Simulation summary

1. FePdOTe (P4/nmm), at 300 K: r2SCAN cubic-to-harmonic force ratio in percent at classical thermal displacements 26, percent 4-phonon contribution to τ⁻¹ of heat-carrying phonons 15, wave-like tunneling share of κ_L in percent 5
2. shortite Na2Ca2(CO3)3, holes: HSE06+SOC (S²σ/τ)_max at T = 300 K 8.4 ×10¹⁰ W/(m K² s), (S²σ/τ)_max at T = 600 K 16 ×10¹⁰ W/(m K² s), (S²σ/τ)_max at T = 900 K 20 ×10¹⁰ W/(m K² s)